First-principles data

* chalcopyrite copper aluminium diselenide (space group I-42d), selenium on the aluminum site: r²SCAN with HSE06 band edges relaxation energy (hole capture at charge -1) 0.22 eV, mean phonon energy (hole capture at charge -1) 17 meV, emission width at 300 K (hole capture at charge -1) 0.25 eV